DFT results

cubic Li3 Pt4 Sc5 Si4 (No. 215)
functional: DFT (r2SCAN)
density: 7.72 g/cc
decomposition energy ΔE_d (compound minus competing phases): 138 meV/atom
atomization energy per atom: 5.01 eV per atom
total density of states (TDOS) at E_F: 0.24 per eV per atom

BaTaO2N (P4mm)
functional: DFT (r2SCAN)
density: 8.48 g/cc
decomposition energy ΔE_d (compound minus competing phases): 48 meV/atom
atomization energy per atom: 6.70 eV per atom

T2-MgAl2C2 (P-3m1)
functional: DFT (r2SCAN)
density: 2.98 g/cc
decomposition energy ΔE_d (compound minus competing phases): -35 meV/atom
atomization energy per atom: 5.01 eV per atom

Pd3PtIn4 (Im-3m)
functional: DFT (r2SCAN)
density: 11.55 g/cc
decomposition energy ΔE_d (compound minus competing phases): 48 meV/atom
atomization energy per atom: 3.99 eV per atom
total density of states (TDOS) at E_F: 0.31 per eV per atom

tetragonal B2 Ge1 H1 Mo5 (No. 140)
functional: DFT (r2SCAN)
density: 9.11 g/cc
decomposition energy ΔE_d (compound minus competing phases): 27 meV/atom
atomization energy per atom: 5.47 eV per atom
total density of states (TDOS) at E_F: 0.62 per eV per atom

tetragonal Fe1 Si1 Y1 (No. 129)
functional: DFT (PBE)
density: 5.40 g/cc
decomposition energy ΔE_d (compound minus competing phases): -35 meV/atom
atomization energy per atom: 5.20 eV per atom
total density of states (TDOS) at E_F: 0.92 per eV per atom

tetragonal Al4 Pt1 Rh2 (No. 123)
functional: DFT (PBE)
density: 7.89 g/cc
decomposition energy ΔE_d (compound minus competing phases): 71 meV/atom
atomization energy per atom: 5.31 eV per atom
total density of states (TDOS) at E_F: 0.40 per eV per atom

hexagonal Au1 Ge1 Lu1 (No. 186)
functional: DFT (r2SCAN)
density: 12.35 g/cc
decomposition energy ΔE_d (compound minus competing phases): -66 meV/atom
atomization energy per atom: 4.70 eV per atom
total density of states (TDOS) at E_F: 0.11 per eV per atom

Fr4CdP2 (R-3m)
functional: r2SCAN+rVV10
density: 5.49 g/cc
decomposition energy ΔE_d (compound minus competing phases): -62 meV/atom

orthorhombic Bi1 Cs1 Hf2 O6 (No. 31)
functional: DFT (r2SCAN)
density: 8.69 g/cc
atomization energy per atom: 6.05 eV per atom

rhombohedral Mo1 S3 W1 (No. 160)
functional: r2SCAN+rVV10
density: 7.51 g/cc
decomposition energy ΔE_d (compound minus competing phases): 323 meV/atom
atomization energy per atom: 5.27 eV per atom
total density of states (TDOS) at E_F: 0.73 per eV per atom

triclinic Fe1 P4 Si4 (No. 1)
functional: r2SCAN+rVV10
density: 3.41 g/cc
decomposition energy ΔE_d (compound minus competing phases): -38 meV/atom
atomization energy per atom: 4.54 eV per atom

trigonal Pb5 Sb2 Te5 (No. 156)
functional: r2SCAN+rVV10
density: 7.87 g/cc
decomposition energy ΔE_d (compound minus competing phases): 40 meV/atom
atomization energy per atom: 3.17 eV per atom

tetragonal Cu1 Ni4 Zn3 (No. 123)
functional: DFT (r2SCAN)
density: 9.02 g/cc
atomization energy per atom: 3.54 eV per atom
total density of states (TDOS) at E_F: 0.483 per eV per atom

rhombohedral Ac1 Li6 Sb3 (No. 166)
functional: r2SCAN+D4
density: 4.89 g/cc
decomposition energy ΔE_d (compound minus competing phases): 2 meV/atom

orthorhombic Mg2 N3 Nb1 (No. 63)
functional: DFT (r2SCAN)
density: 4.15 g/cc
atomization energy per atom: 5.26 eV per atom

PbBiO2I (Cmcm)
functional: DFT (r2SCAN)
density: 8.35 g/cc
decomposition energy ΔE_d (compound minus competing phases): -49 meV/atom
atomization energy per atom: 3.63 eV per atom

tetragonal Ru4 Si1 Ta1 Ti2 (No. 123)
functional: DFT (r2SCAN)
density: 10.39 g/cc
atomization energy per atom: 6.65 eV per atom
total density of states (TDOS) at E_F: 0.45 per eV per atom

monoclinic Co1 K2 O4 Ti1 (No. 12)
functional: r2SCAN+U
density: 4.12 g/cc

monoclinic Br1 F1 Pd1 (No. 13)
functional: optB86b-vdW
density: 5.53 g/cc
decomposition energy ΔE_d (compound minus competing phases): 27 meV/atom

CuSi4P3 (Pmm2)
functional: DFT (r2SCAN)
density: 3.02 g/cc
atomization energy per atom: 4.28 eV per atom
total density of states (TDOS) at E_F: 0.059 per eV per atom

monoclinic Os3 Ta2 V3 (No. 5), spin-restricted
functional: DFT (r2SCAN)
density: 15.18 g/cc
atomization energy per atom: 7.11 eV per atom
total density of states (TDOS) at E_F: 0.72 per eV per atom

orthorhombic Co2 O6 Sr3 (No. 44)
functional: r2SCAN+U
density: 5.29 g/cc

cubic Bi1 Lu1 Mg1 Ru1 (No. 216)
functional: DFT (r2SCAN)
density: 10.74 g/cc
decomposition energy ΔE_d (compound minus competing phases): 421 meV/atom
atomization energy per atom: 3.75 eV per atom
total density of states (TDOS) at E_F: 0.37 per eV per atom